Simulation summary

Within r2SCAN+U+rVV10 shifted to the HSE06 gap, CrN6H18I7 (C2/m) is found to have a static refractive index n(0) of 2.23, an optical dielectric constant of 4.99, a RI at 589 nm of 2.61, a Δn (long-wavelength limit) of 0.940, a 589 nm birefringence of 1.588 and a direct absorption edge (α = 1 μm⁻¹) of 2.50 eV.
Within r2SCAN+rVV10 shifted to the HSE06 gap, Cs2TeI2Br4 (I4/mmm) is found to have a static refractive index n(0) of 2.31, an optical dielectric constant of 5.35, a RI at 589 nm of 2.68, a Δn (long-wavelength limit) of 0.253, a 589 nm birefringence of 0.557 and a direct absorption edge (α = 1 μm⁻¹) of 2.46 eV.